orthorhombic Na₂Hg(HF₂)F₄ [Pnnm, No. 58]; r2SCAN shifted to the HSE06 gap; refractive index at long wavelengths: 1.57; electronic permittivity: 2.46; refractive index at 589 nm: 1.61; birefringence at long wavelengths: 0.143; birefringence at 589 nm: 0.179; onset of direct absorption at 1 per μm: 3.46 eV
cubic MgLu₃O [Pm-3m, No. 221], (111) biaxial strain, ε = +3%; DFT (PBEsol); lowest optical phonon at the zone centre (negative if imaginary): 92.02 cm⁻¹
trigonal LiURuO₆ [P-31c, No. 163]; HSE06 hybrid DFT; calculated least direct gap: 2.44 eV
orthorhombic ordered Sn₀.₅Ge₀.₂₅Si₀.₂₅ [Pmm2, No. 25], uniaxially strained by -2.25% along [010], zero transverse strain; GFN1-xTB (tight binding); energy relative to the unstrained cell: 4.570 meV/atom; uniaxial stress, positive in tension: -2.412 GPa
monoclinic Nb₃C [C2/m, No. 12]; r2SCAN meta-GGA; formation energy: -0.40 eV per atom
rhombohedral Cu₃Cr₈SnS₁₆ [R3m, No. 160]; r2SCAN meta-GGA (remark: without LO-TO splitting); highest zone-center phonon: 391 cm⁻¹
monoclinic Zr₁₃V₂Ni₁₂Al₃ [Pm, No. 6], distant pair; HISS; density of states within about 0.4 eV of the Fermi level: 0.492 states/eV per atom; spin polarisation near the Fermi level: -5.01 %; net spin moment of the cell: 4.902 μB; largest spin moment on one atom: 2.823 μB
tetragonal Ti₅NiRu₄ [P4/mmm, No. 123]; r2SCAN meta-GGA; mean Bader basin volume (Ti): 9.3 Å³; mean Bader basin volume (Ni): 16.5 Å³; mean Bader basin volume (Ru): 19.8 Å³
fcc ruthenium monohydride; r2SCAN meta-GGA; states at the Fermi level: 0.54 per eV per atom
hexagonal ScHfZr₆ [P-6m2, No. 187], W substituting for Zr (site 1 of 2), 1 in every 18 substituted; HSE06 hybrid DFT; density of states within about 0.4 eV of the Fermi level: 0.631 states/eV per atom
orthorhombic lithium aluminum selenide (LiAlSe₂) [Pna2₁, No. 33]; r2SCAN meta-GGA; shear modulus: 20 GPa; Young's modulus: 51 GPa
cubic CuTi₄S₈ [F-43m, No. 216]; r2SCAN meta-GGA; phonon energy below which half of the resistivity at 77 K lies: 14 meV
cubic TiV₄Mo [F-43m, No. 216]; r2SCAN meta-GGA; states at the Fermi level per eV per atom of its element (Ti 3d): 1.93; states at the Fermi level per eV per atom of its element (V 3d): 1.55; states at the Fermi level per eV per atom of its element (Mo 4d): 1.07
tetragonal Ba₈As₅Se [I-4, No. 82], (100) slab, a half-occupied layer of As termination above 2 Ba; r2SCAN+rVV10; outer atoms move out from slab middle (As): -1.70 Å
Ni2In-type MnNiGa; r2SCAN meta-GGA; reflectance (450 nm): 48 %; reflectance (550 nm): 53 %; reflectance (633 nm): 52 %; reflectance (650 nm): 52 %
Zn (0001)/Ga₂O₃ (010) (β-gallia structure); r2SCAN+rVV10 (remark: this method failed a lab check: a work of adhesion's change between two substrates); work of separation: 1.26 J/m²; work of adhesion (at most twice the metal's surface energy): 1.15 J/m²
cubic Cs₂CaPuBr₆ [Fm-3m, No. 225]; r2SCAN+rVV10; effective density of valence states at 300 K: 2.5e+21 per cm³; distance to the next valence band of its spin: 0.00 eV
Ta4GeP [P4/mcc]; r2SCAN meta-GGA; elastic constant (C11): 376 GPa; elastic constant (C12): 165 GPa; elastic constant (C13): 159 GPa; elastic constant (C33): 317 GPa; elastic constant (C44): 102 GPa; elastic constant (C66): 123 GPa
6H-silicon carbide [P6₃mc, No. 186]; r2SCAN meta-GGA; Frohlich coupling (hole): 0.60; Frohlich coupling (electron): 0.47
orthorhombic RuRhPt [Pmmn, No. 59]; r2SCAN meta-GGA; formation energy: -0.01 eV per atom
Te3SeO12 [P2]; MACE-MPA-0 (machine-learned potential); bulk modulus: 74 GPa
La₂NiPt₀.₇₅Mn₀.₂₅O₆ [P2₁/c, No. 14], chemically disordered alloy; r2SCAN+U; formation energy: -2.56 eV per atom
cubic ordered GaAs₀.₈₇₅P₀.₁₂₅ [F-43m, No. 216], P on the Ga site, 16e (0.13, 0.13, 0.13); r2SCAN with HSE06 band edges (remark: further charges may be stable); zero phonon line (hole capture at charge 0): 0.86 eV; relaxation energy (hole capture at charge 0): 0.16 eV; mean phonon energy (hole capture at charge 0): 24 meV; lower bound on the Huang Rhys factor (hole capture at charge 0): 6.6; classical barrier to nonradiative capture (hole capture at charge 0): 0.74 eV; emission peak if radiative (hole capture at charge 0): 0.69 eV
monoclinic SrMn₅Cl₁₂ [C2/m, No. 12]; r2SCAN+U+rVV10; hole mass within layers: 5.5 m_e; hole density of states mass: 6.2 m_e; effective density of valence states at 300 K: 3.9e+20 per cm³; distance to the next valence band of its spin: 0.00 eV; distance to the valence top of the other spin: 0.15 eV
orthorhombic cesium tetrathiotungstate (Cs₂WS₄) [Pnma, No. 62], evaluated at temperature T = 300 K; r2SCAN+rVV10; frequency below which heat is carried in 100 nm grains (50%): 25 cm-1; frequency below which heat is carried in 100 nm grains (90%): 57 cm-1
tetragonal HfZrRh [I4mm, No. 107]; r2SCAN meta-GGA; shear modulus: 57.8 GPa; Young's modulus: 153 GPa; Poisson ratio: 0.33; density: 10.9 g/cm³; hydrostatic bulk modulus: 148 GPa; universal anisotropy index: 0.19
monoclinic Ti₂Ta₃Rh [C2/m, No. 12]; r2SCAN meta-GGA; unscreened plasma energy of free electrons: 3.89 eV; least unscreened plasma energy over polarisations: 2.72 eV; lowest plasmon: 20.28 eV; plasmonic quality −ε1/ε2 at 633 nm: 0.22; sunlight absorbed by an opaque piece: 36 %; daylight through a 10 nm film: 20 %
triclinic RbPuH₂Br₈ [P-1, No. 2]; r2SCAN+rVV10; magnetic moment: 0.00 μB per atom
tetragonal CsMg₄PAs₂ [P4/mmm, No. 123], neutral native P interstitial, supercell of 32 atoms; HSE06 hybrid DFT; calculated widest gap near the Fermi level: 1.270 eV; calculated gap between filled and empty levels: 0.000 eV
NiAs-type titanium arsenide [P6₃/mmc, No. 194]; HSE06 hybrid DFT; volume: 17.4 Å³ per atom
tetragonal Rb₄SiSe₄ [P4₂/nmc, No. 137]; r2SCAN+rVV10; electron mass (in the ab plane): 0.34 m_e; electron mass (along c): 0.38 m_e
monoclinic Ag₂Ga₂Te₃Se [C2, No. 5]; r2SCAN+rVV10; distance to the next valence band: 0.11 eV